Calculated properties

- PuUK2O6 in Fm-3m: r2SCAN+U nearest neighbours (U–O) 2.08 Å, nearest neighbours (Pu–O) 2.22 Å, nearest neighbours (K–O) 3.05 Å